First-principles data

Calculations on BiAsO4 in I41/a with DFT (r2SCAN) yield an electron–LO-phonon coupling constant α_e of 2.30, an e⁻ polaron binding energy of 118 meV, an electron polaron mass of 0.93 m0, a hole polaron coupling constant (Froehlich alpha) of 3.19, a hole polaron binding energy of 166 meV and a polaron mass for holes of 2.3 m0.

Calculations on Ca2Au3GaGe4 in P-4m2 with DFT (r2SCAN) yield a Ca-3d N(E_F) per eV per Ca atom of 0.14, an Au-5d N(E_F) per eV per Au atom of 0.085, a Ga-4s N(E_F) per eV per Ga atom of 0.063, a Ga-4p N(E_F) per eV per Ga atom of 0.071, a Ge-4s N(E_F) per eV per Ge atom of 0.049 and a Ge-4p N(E_F) per eV per Ge atom of 0.28.

With DFT (r2SCAN), we obtain for Sr2MgIn8 in P4/mmm a magnitude of the Mg quadrupole coupling constant of 1.71 MHz and a max. NQR freq. (Mg) of 0.512 MHz.

Calculations on HgTeS2 in C2/m with rVV10 yield a mean atomic volume of 26.0 Å³/atom.

Calculations on USr2K3S6 in C2/m with r2SCAN+rVV10 yield an electric field gradient V_zz at Sr of 3.20 ×10²¹ V/m², a (V_xx − V_yy)/V_zz at the Sr site of 0.02, a magnitude of the Sr quadrupole coupling constant of 23.6 MHz and a max. NQR freq. (Sr) of 3.93 MHz.

Calculations on rutile SnO2 in P42/mnm (+0.8% uniaxial strain along [110]) with hybrid DFT (HSE06) yield a mean transverse strain ε_trans of -0.102 %.

With DFT (r2SCAN), we obtain for FeTi8Si2 in Immm an electric field gradient V_zz at Fe of 5.21 ×10²¹ V/m², a (V_xx − V_yy)/V_zz at the Fe site of 0.32, an electric field gradient V_zz at Si of -1.58 ×10²¹ V/m² and a (V_xx − V_yy)/V_zz at the Si site of 0.57.

Calculations on La4N3 in Pm-3m with PET-MAD-S 1.6 (machine-learned potential) yield a ΔH_f of -1.38 eV per atom.

With revTPSS, we obtain for Al4BAs5 in R3m a hole effective mass (harmonic mean over directions) of 0.197 m0.

With DFT (r2SCAN), we obtain for SnRh2Sr2 in Fdd2 a mean Bader charge on strontium atoms of 1.31 e, a mean Bader charge on rhodium atoms of -1.20 e and a mean Bader charge on tin atoms of -0.21 e.

With r2SCAN+rVV10, we obtain for (Nb2O5)0.262(ZrO2)0.462(Y2O3)0.154(Sc2O3)0.123 glass (remark: a learned potential made the glass) a dens. of 5.01 g/cm³.

Calculations on a Fe substitutional on Ga in ordered Ga0.5Al0.5N in Pmc21 with r2SCAN with HSE06 band edges yield a photoluminescence linewidth at room temperature for recombination of a valence-band hole with the defect in charge state -1 of 0.51 eV.